{"compound": "orthorhombic intermetallic SrCu6Al", "space_group": "Immm", "method": "r2SCAN", "σ_abs/V for a small spherical nanoparticle in water at λ = 400–700 nm [μm²/μm³]": 29, "σ_abs/V for a small spherical nanoparticle in water at λ = 700–1350 nm [μm²/μm³]": 3.1}